Simulation summary

When Hg2BeMgTe4 (I-42m, tetragonal) is calculated with r²SCAN (remark: without LO-TO splitting), the ω_max(Γ) is 400 cm⁻¹. When NiSi(BO3)2 (R-3) is calculated with r2SCAN+U (remark: without LO-TO splitting), the ω_max(Γ) is 1269 cm⁻¹. When Al3Zn3Ag2 (R32, rhombohedral) is calculated with HSE (remark: without LO-TO splitting), the ω_max(Γ) is 354 cm⁻¹. We ran r2SCAN+rVV10 on InCs3S3 (C2/m, monoclinic) (remark: without LO-TO splitting) and found that its ω_max(Γ) is 330 cm⁻¹.